{"formula": "CH4MoN2O4", "sg": "P2/c, No. 13", "xc": "r2SCAN+rVV10", "unit-cell volume (Z = 6) [Å³]": 710.6}